Simulation summary

Task: estimate the r2SCAN+rVV10 result for CsY5S8 [C2/m, no. 12].
Answer: ΔE_hull 21 meV per atom, energy of cohesion 5.71 eV/atom and crystallographic density D_x 3.67 g/cm³

Q: What does r2SCAN give for NaH2AsO4·H2O [P2_12_12_1, no. 19]?
A: The ΔE_hull is 0.0 meV per atom, the energy of cohesion is 3.83 eV/atom and the crystallographic density D_x is 2.73 g/cm³.
In the lab, NaH2AsO4(H2O) (phase not stated) shows a density of 2530 kg/m³, or 2.53 g/cm³ (298 K).

Q: What does r2SCAN+rVV10 give for HgGa4Sb4Se [R3m, no. 160]?
A: The ΔE_hull is 27 meV per atom, the energy of cohesion is 2.91 eV/atom, the crystallographic density D_x is 6.09 g/cm³ and the formation energy per atom including spin-orbit coupling is -0.234 eV/atom.

Q: What does r2SCAN+rVV10 give for Cs2MgBr3Cl [Immm, no. 71]?
A: The ΔE_hull is 11 meV per atom, the energy of cohesion is 3.35 eV/atom and the crystallographic density D_x is 3.92 g/cm³.

Task: estimate the r2SCAN result for Cs2GeTe3O12 [R-3m, no. 166].
Answer: ΔE_hull 0.0 meV per atom, energy of cohesion 3.99 eV/atom, crystallographic density D_x 5.95 g/cm³ and formation energy per atom including spin-orbit coupling -1.419 eV/atom

Task: estimate the r2SCAN+U result for RbTl2UCl6 [R3, no. 146].
Answer: ΔE_hull 42 meV per atom and crystallographic density D_x 4.30 g/cm³

Task: estimate the r2SCAN+rVV10 result for Ca2CdBr6 [C2/m, no. 12].
Answer: ΔE_hull 10 meV per atom, energy of cohesion 3.50 eV/atom and crystallographic density D_x 4.00 g/cm³

Task: estimate the r2SCAN+rVV10 result for SbN2F5 [Immm, no. 71].
Answer: ΔE_hull 21 meV per atom, energy of cohesion 3.92 eV/atom, crystallographic density D_x 3.12 g/cm³ and formation energy per atom including spin-orbit coupling -1.813 eV/atom

Q: What does r2SCAN give for CeTh2O6 [P-3m1, no. 164]?
A: The ΔE_hull is 7 meV per atom, the energy of cohesion is 7.68 eV/atom, the crystallographic density D_x is 9.07 g/cm³ and the formation energy per atom including spin-orbit coupling is -4.029 eV/atom.

Q: What does r2SCAN give for Ca2BiO4 [Fd-3m, no. 227]?
A: The ΔE_hull is 77 meV per atom, the energy of cohesion is 4.84 eV/atom, the crystallographic density D_x is 5.38 g/cm³ and the formation energy per atom including spin-orbit coupling is -2.229 eV/atom.

Q: What does r2SCAN+rVV10 give for NaCmBr4 [P-1, no. 2]?
A: The ΔE_hull is 23 meV per atom, the energy of cohesion is 3.81 eV/atom, the crystallographic density D_x is 5.49 g/cm³, the total magnetic moment is 0.00 μB per formula unit and the formation energy per atom including spin-orbit coupling is -1.930 eV/atom.

Q: What does r2SCAN+U+rVV10 give for Ca3MnBr2Cl6 [C2/m, no. 12]?
A: The ΔE_hull is 48 meV per atom and the crystallographic density D_x is 2.78 g/cm³.